First-principles data

NaZn₂InTe₄ (sodium zinc indium telluride) (space group I4̄2m, no. 121) was studied in r²SCAN's bands fitted to HSE06's (with spin-orbit coupling), where its SOC-included HSE06 gap of the input bands equals 1.78 eV.
Within DFT (r2SCAN), the Rh-Pd compound Rh₄Pd (space group Immm, no. 71) is found to have a NN Rh–Rh separation of 2.66 angstrom and a NN Pd–Pd separation of 2.70 angstrom.
Within PET-MAD-S 1.6+D3(BJ) (machine-learned potential), a free-standing 2D crystal of ZrSn₂S₂Se₄ (space group Cm, no. 8) (2L) is found to have a cleavage energy of 0.3 J/m².
Within MACE-MPA-0 (machine-learned potential), Hf3V2In (space group Cmmm) is found to have a bulk modulus of 101 GPa.
CdNiGa₄O₈ (cadmium nickel gallium oxide) (space group R3m, no. 160) was studied in hybrid DFT (HSE06), where its calculated smallest direct band-gap energy E_g,dir equals 2.52 eV.
Na₄BaSb₂ (sodium barium antimonide) (space group R3̄m, no. 166) was studied in r²SCAN+rVV10, where its atomic volume equals 31 Å3/atom.
Within hybrid DFT (HSE06), PdAu2In (space group F-43m) is found to have an atomic volume of 18 Å3/atom.
the Ac-Al-Sn compound Ac₃Al₄Sn₂ (space group C2/m, no. 12) was studied in DFT (r2SCAN), where its D(E_F) equals 0.32 per eV per atom.
A Ni_Co center in Co-Au-Sn compound Co₂AuSn₄ (space group R3̄m, no. 166) (1 out of 8) was studied in hybrid DFT (HSE06) (remark: doubtful: it includes the strain energy of another functional's geometry), where its energy of substitution equals -1.2 eV.
Within DFT (r2SCAN), PrP₃O₉·3H₂O (space group P6̄, no. 174) (remark: 4f levels left out) is found to have a calculated smallest direct band-gap energy E_g,dir of 6.42 eV.
YNb(PO₄)₂(SO₄) (space group Cc, no. 9) was studied in DFT (r2SCAN), where its sulfur 3p occupation number per atom equals 1.2, its VBM-referenced center of mass of the occupied S 3p partial DOS equals -6.82 eV, its oxygen 2p occupation number per atom equals 4.9 and its VBM-referenced center of mass of the occupied O 2p partial DOS equals -3.08 eV.
ZrSn3Se8 (space group Cm) was studied in DFT (LDA) (remark: doubtful: it includes the strain energy of another functional's geometry), where its formation enthalpy equals -0.6 eV atom⁻¹.
the Ta-Fe-Co-Pt compound TaFeCoPt (space group Pmmm, no. 47) was studied in r²SCAN with spin–orbit coupling, where its spin magnetisation equals 0.42 T.
Within DFT (r2SCAN), the Sc-Nb-Zn compound Sc₅NbZn₄ (space group P4/mmm, no. 123) is found to have a CIE 1976 lightness of 75, an a* (CIELAB colour) of -1, a b* coordinate in CIELAB colour space of 0.00 and a chroma in the CIE L*a*b* colour space of 1.
Within DFT (r2SCAN), copper(I) nitrate (space group R3̄c, no. 167) is found to have a phonon free energy F_ph(50 K) of 87 meV per atom, a phonon free energy F_ph(100 K) of 85 meV per atom, a phonon free energy F_ph(200 K) of 73 meV per atom, a phonon free energy F_ph(298 K) of 55 meV per atom, a phonon free energy F_ph(600 K) of -34 meV per atom and a phonon free energy F_ph(1000 K) of -204 meV per atom.
C₃₀H₂₂Cl₄CuN₈O₄ (space group P1̄, no. 2) was studied in r²SCAN+rVV10, where its electron density-of-states effective mass equals 11 m_e, its conduction band effective density of states N_c at 300 K equals 9.5e+20 per cm³, its splitting between the lowest CB and the next like-spin CB equals 0.51 eV, its absolute energy difference between the majority- and minority-spin conduction band edges equals 0.46 eV, its hole density-of-states effective mass equals 9.0 m_e and its N_v at 300 K equals 6.8e+20 per cm³.
Within HSE06 with spin–orbit coupling, the Si₀.₀₉₃₇₅Ge₀.₉₀₆₂₅/Hg₀.₂₅Zn₀.₅Cd₀.₂₅S heterojunction (substrate: GaAs(110)) is found to have a valence band offset ΔE_v (positive if lower in Hg₀.₂₅Zn₀.₅Cd₀.₂₅S) of 1.761 eV, a calculated energy gap of Si₀.₀₉₃₇₅Ge₀.₉₀₆₂₅ of 0.745 eV and a calculated energy gap of Hg₀.₂₅Zn₀.₅Cd₀.₂₅S of 2.000 eV.
Within DFT (r2SCAN), Ca3Pt2Ag (space group Cmmm) is found to have a Ca 3d partial density of states at the Fermi level per eV per Ca atom of 0.23, a Pt 5d partial density of states at the Fermi level per eV per Pt atom of 0.088 and an Ag 4d partial density of states at the Fermi level per eV per Ag atom of 0.019.
Fe₅GeB₂ (space group I4/mcm, no. 140) was studied in DFT (r2SCAN), where its abs(C_Q) for B equals 0.230 MHz and its frequency of the uppermost B NQR line equals 0.121 MHz.
Within r²SCAN+rVV10, LaHoPdTe₃ (lanthanum holmium palladium telluride) (space group P2₁/m, no. 11) is found to have an onset of interband transitions of 0.40 eV, a total solar absorptance of an opaque surface of 63 %, a T_vis of a 10 nm film of 32 %, a hyperbolic window width of 0.00 eV and an average interband contribution to Im(ε) in the 800–2500 nm range of 2.8.
SrSiN₂ (space group C2/c, no. 15) was studied in r²SCAN shifted to the HSE06 gap, where its refractive index extrapolated to infinite wavelength equals 2.11, its high-frequency dielectric constant equals 4.46, its RI at 589 nm equals 2.16, its long-wavelength birefringence equals 0.036, its Δn(589 nm) equals 0.041 and its Abbe number (ν_d) equals 32.
the Ba-Ca-Sn compound BaCaSn₆ (space group P4/mmm, no. 123) was studied in DFT (r2SCAN), where its bulk modulus equals 45 GPa.
Within r²SCAN with HSE06 band edges, Li on Sr's site in Sr3InRhO6 (space group R-3c) (in the growth that favours it most) (remark: further charges may be stable) is found to have an energy of defect formation with the Fermi level at the gap centre of 0.55 eV.
Within r²SCAN-L, UNi3Pt2 (space group Imm2) (remark: doubtful: it includes the strain energy of another functional's geometry) is found to have a mixing energy relative to UPt₅ and UNi₅ in the F4̄3m structure of 6.756 meV per atom.
Within DFT (r2SCAN), PdSc6S4 (space group Cmcm) is found to have a ρ × λ (worst axis) of 37.6 ×10⁻¹⁶ Ω m².
Within DFT-PBEsol, V₂Sb (vanadium antimonide) (space group I4/mmm, no. 139) is found to have a calculated energy band gap of 0.0 eV.
Within the study of a defect (r²SCAN, against HSE06's band edges), a Coᵢ center in pyrochlore lanthanum hafnate (space group Fd3̄m, no. 227) is found to have an energy of formation of the defect with the Fermi energy at the gap centre, in the growth limit that favours it of 2.41 eV and a midgap interstitial formation energy E_form relative to the elemental phase of 2.41 eV.
Positive charge carriers (holes) in gold(I) fluoride (space group P2₁/m, no. 11) was studied in HSE06 with spin–orbit coupling, where its Seebeck coefficient at 600 K and a carrier concentration of 1e+18 cm⁻³ equals 150 μV/K, its Seebeck coefficient at 600 K and a carrier concentration of 1e+19 cm⁻³ equals 200 μV/K and its Seebeck coefficient at 600 K and a carrier concentration of 1e+20 cm⁻³ equals 124 μV/K.
Within r²SCAN with HSE06's shift, amorphous aluminum titanium oxide (Al₀.₇₉Ti₀.₂₁O₁.₆₀₅) (remark: a learned potential made the glass) is found to have a calculated E_g (Tauc) of 4.441 eV and a refractive index at a wavelength of 633 nm of 1.847.
Within r²SCAN+rVV10, KCd4Sb3 (space group R-3m) is found to have an absorptive part of the interband relative permittivity at 3 eV of 18 and an absorptive part of the interband relative permittivity at 5 eV of 6.4.
Within r²SCAN+rVV10, BaAgN (barium silver nitride) (space group C2/m, no. 12) (300 K) is found to have a frequency at which the normalised accumulated lattice thermal conductivity reaches 50% of 35 1/cm and a frequency at which the normalised accumulated lattice thermal conductivity reaches 90% of 102 1/cm.
Within DFT-PBEsol, Pd3In7 (space group Im-3m) (+1.2% uniaxial strain along [001]) is found to have an E(ε) − E(0) of 1.017 meV per atom and an axial stress under uniaxial loading (tensile positive) of 1.373 GPa.